Computed values

Ba$_{2}$CuSi (barium copper silicide) [Amm2, #38] by DFT (r2SCAN) -> reflectance (λ = 450 nm) 45 %, reflectance (λ = 550 nm) 44 %, reflectance (λ = 633 nm) 44 %, reflectance (λ = 650 nm) 45 %
Y$_{3}$Mg$_{3}$IrCuGa [P$\bar{6}$, #174] by DFT (r2SCAN) -> ρλ along the worst axis 28.3 ×10⁻¹⁶ Ω m²
Mn-Co-Zn compound Mn$_{2}$Co$_{3}$Zn [Cmmm, #65] by DFT (r2SCAN) -> EFG V$_{zz}$ (Mn) -0.90 ×10²¹ V/m², η$_{Q}$(Mn) 0.45, absolute value of the nuclear quadrupole coupling constant of manganese 7.20 MHz, frequency of the uppermost Mn NQR line 2.08 MHz, EFG V$_{zz}$ (Zn) 2.27 ×10²¹ V/m², η$_{Q}$(Zn) 0.12
PbInPuCl6 [P-31c] by r2SCAN+U -> cell volume per atom 34.4 A^3/atom